Computed values

formula, symmetry, theory, result
barium yttrium niobium oxide (Ba4YNb3O12), #229, r²SCAN, interband ε2 (3 eV) 0.15; interband ε2 (5 eV) 3.5
Ca-Ni-Ga compound Ca4Ni3Ga, #25, r²SCAN, bulk modulus 44 GPa